First-principles data

[PBEsol] RbAgH2Cl4 (I222): calculated band gap = 3.21 eV
[r2SCAN] SnAuPdMg (F-43m, cubic): states at the Fermi level = 0.25 per eV per atom
[r2SCAN] RuTa3Hf2 (P6_3/mmc, hexagonal): shear modulus = 85.8 GPa, Young's modulus = 223 GPa, Poisson ratio = 0.30, density = 14.6 g/cm³, hydrostatic bulk modulus = 187 GPa, universal anisotropy index = 0.02
[LDA] Sn3Ge8C (P3m1): bulk modulus = 67 GPa
[r2SCAN] Hf3S4 (Pnnm, orthorhombic): volume = 18.8 Å³/atom
[r2SCAN] GaZnAgMg2 (P2_1/m, monoclinic): nearest neighbours (Zn–Ga) = 2.53 Å, nearest neighbours (Ag–Ga) = 2.69 Å, nearest neighbours (Mg–Zn) = 2.73 Å
[r2SCAN] Sr4Li2Si4ON8 (P4/mnc, tetragonal): electron mass (in the ab plane) = 0.53 m_e, electron mass (along c) = 1.3 m_e
[r2SCAN+D3(BJ)] LiS8 (C2/m): lowest optical phonon at the zone centre (negative if imaginary) = -80.34 cm⁻¹
[r2SCAN] CaY4Rh5 (P4/mmm): plasma frequency = 4.62 eV, rms Fermi velocity = 6.68 ×10⁵ m/s, resistivity times mean free path = 16.8 ×10⁻¹⁶ Ω m², lowest plasma frequency = 4.31 eV, highest plasma frequency = 5.19 eV, resistivity times mean free path along best axis = 15.2 ×10⁻¹⁶ Ω m²
[r2SCAN] InSbSe3 (Pnma, orthorhombic), In 3d core level, reference: indium, in space group 139: binding energy from the valence band top = 443.67 eV, binding energy shift = -0.23 eV, initial state part of the shift = -0.89 eV, screening part of the shift = 0.66 eV
[r2SCAN with HSE06 band edges] antiperovskite BiCa3N, oxygen substitutional on nitrogen: transition level above valence band (+1/0) = 1.04 eV, transition level below conduction band (+1/0) = 0.01 eV
[HSE06] V2PdNi3 (P4/mmm): bulk modulus = 214 GPa